Computed values

Calculations on Tm4B3C4 (P-1) with r2SCAN yield a free-carrier plasma energy without interband screening of 3.40 eV, a minimum unscreened ħω_p over polarizations of 1.94 eV, a lowest volume plasmon energy Ep of 18.46 eV, a solar absorptance of an opaque sample of 61 %, a fraction of daylight transmitted by a 10-nm-thick film of 47 % and a hyperbolic bandwidth of 0.28 eV.

Calculations on Zr4GeSb (P4/mcc) with r2SCAN yield a free-carrier plasma energy without interband screening of 3.26 eV, a minimum unscreened ħω_p over polarizations of 1.95 eV, a lowest volume plasmon energy Ep of 16.90 eV, a solar absorptance of an opaque sample of 45 %, a fraction of daylight transmitted by a 10-nm-thick film of 25 % and a hyperbolic bandwidth of 0.00 eV.

Calculations on Sr2PdPt4Si3 (P-4m2) with r2SCAN yield a free-carrier plasma energy without interband screening of 4.48 eV, a minimum unscreened ħω_p over polarizations of 3.03 eV, a lowest volume plasmon energy Ep of 14.58 eV, a quasi-static Q_LSPR (−ε1/ε2) at 633 nm of 0.34, a solar absorptance of an opaque sample of 38 % and a fraction of daylight transmitted by a 10-nm-thick film of 33 %.

Calculations on ZrTa₃V₈ (P3m1) with r2SCAN yield a free-carrier plasma energy without interband screening of 2.55 eV, a minimum unscreened ħω_p over polarizations of 2.34 eV, a lowest volume plasmon energy Ep of 20.06 eV, a solar absorptance of an opaque sample of 36 %, a fraction of daylight transmitted by a 10-nm-thick film of 11 % and a hyperbolic bandwidth of 0.00 eV.

With r2SCAN, we obtain for Rh₅Ir₃ (Pmm2) a free-carrier plasma energy without interband screening of 8.61 eV, a minimum unscreened ħω_p over polarizations of 8.24 eV, a quasi-static Q_LSPR (−ε1/ε2) at 633 nm of 0.91, a solar absorptance of an opaque sample of 17 %, a fraction of daylight transmitted by a 10-nm-thick film of 9 % and a hyperbolic bandwidth of 0.00 eV.

Calculations on Ta₅Rh₄Pd (P4/mmm) with r2SCAN yield a free-carrier plasma energy without interband screening of 6.30 eV, a minimum unscreened ħω_p over polarizations of 5.38 eV, a lowest volume plasmon energy Ep of 14.32 eV, a solar absorptance of an opaque sample of 35 %, a fraction of daylight transmitted by a 10-nm-thick film of 16 % and a hyperbolic bandwidth of 0.00 eV.

With r2SCAN, we obtain for Co₅Ni₃ (I4̄m2) a free-carrier plasma energy without interband screening of 6.66 eV, a minimum unscreened ħω_p over polarizations of 6.45 eV, a lowest volume plasmon energy Ep of 12.05 eV, a quasi-static Q_LSPR (−ε1/ε2) at 633 nm of 0.46, a solar absorptance of an opaque sample of 29 % and a fraction of daylight transmitted by a 10-nm-thick film of 20 %.

With r2SCAN, we obtain for Y₂Ru₃Si (P6₃/mmc) a free-carrier plasma energy without interband screening of 3.14 eV, a lowest volume plasmon energy Ep of 15.58 eV, a quasi-static Q_LSPR (−ε1/ε2) at 633 nm of 0.03, a solar absorptance of an opaque sample of 37 %, a fraction of daylight transmitted by a 10-nm-thick film of 18 % and a hyperbolic bandwidth of 0.00 eV.

Calculations on CaCu (Cmcm) with r2SCAN yield a free-carrier plasma energy without interband screening of 4.98 eV, a minimum unscreened ħω_p over polarizations of 3.96 eV, a lowest volume plasmon energy Ep of 6.35 eV, a quasi-static Q_LSPR (−ε1/ε2) at 633 nm of 0.69, a solar absorptance of an opaque sample of 32 % and a fraction of daylight transmitted by a 10-nm-thick film of 41 %.

Calculations on MoRh₅In₄ (P4/mmm) with r2SCAN yield a free-carrier plasma energy without interband screening of 4.81 eV, a minimum unscreened ħω_p over polarizations of 4.67 eV, a lowest volume plasmon energy Ep of 12.95 eV, a quasi-static Q_LSPR (−ε1/ε2) at 633 nm of 0.08, a solar absorptance of an opaque sample of 39 % and a fraction of daylight transmitted by a 10-nm-thick film of 24 %.

With r2SCAN, we obtain for Ca₂LaZn₂ (P4/mbm) a free-carrier plasma energy without interband screening of 3.27 eV, a minimum unscreened ħω_p over polarizations of 2.82 eV, a lowest volume plasmon energy Ep of 10.84 eV, a quasi-static Q_LSPR (−ε1/ε2) at 633 nm of 0.60, a solar absorptance of an opaque sample of 39 % and a fraction of daylight transmitted by a 10-nm-thick film of 34 %.

With r2SCAN, we obtain for Ba2CuAu3Sn4 (P-4m2) a free-carrier plasma energy without interband screening of 4.87 eV, a minimum unscreened ħω_p over polarizations of 3.75 eV, a lowest volume plasmon energy Ep of 11.28 eV, a quasi-static Q_LSPR (−ε1/ε2) at 633 nm of 0.26, a solar absorptance of an opaque sample of 41 % and a fraction of daylight transmitted by a 10-nm-thick film of 35 %.